| Formula | Symmetry | System | Functional | Remark | Result |
|---|---|---|---|---|---|
| Ag3 Ga1 Y1 | Pmmn, no. 59 | - | r2SCAN | - | unscreened Drude ħω_p 4.64 eV; minimum unscreened plasma energy over polarizations 4.43 eV; position of the lowest plasmon resonance 10.83 eV; plasmonic FOM (−Re ε/Im ε) at 633 nm 0.16; solar absorptivity of the opaque material 37 %; T_lum (film thickness 10 nm) 31 % |
| PbBiO2F | P21/m | -0.75% uniaxial strain along [001] | SevenNet-l3i5 (machine-learned potential) | - | cell volume per atom 19.0 A^3/atom |
| KNa2Pb3Mg3In3Se12 | Imma | - | r2SCAN | - | modulus of rigidity 29 GPa; E-modulus 74 GPa |
| NiAs-type titanium monosulfide | - | -1.6% biaxial strain in the (10-10) plane | LDA | doubtful: the average over energy may be far from the value at the Fermi level itself, and can even change the other way | average DOS within approximately ±0.2 eV of the Fermi level 0.573 states/eV per atom |
| GaS(0001) covered by 6H SiC(0001)B | - | - | r2SCAN+rVV10 with HSE06 band edges | - | valence band offset (film relative to the substrate) 0.88 eV; conduction band offset (film relative to the substrate) 1.52 eV |
| B19 TiPt | - | +3% uniaxial strain along [001] | r2SCAN | without LO-TO splitting | highest-frequency Γ mode without LO–TO splitting 258 cm^-1 |
| C1 Si1 Ti1 V1 | Pmm2, no. 25 | neutral v_C center, 32-atom cell, from the pure elements | optB88-vdW | doubtful: it includes the strain energy of another functional's geometry | energy of formation 1.33 eV |
| S1 Se2 Zn3 | Cc, no. 9 | Li_Zn center, site 4a at 0 0.08 0 | DD-RSH-CAM | further charges may be stable | trap level Et − Ev (+1/-1) 0.11 eV; trap depth Ec − Et (+1/-1) 3.20 eV |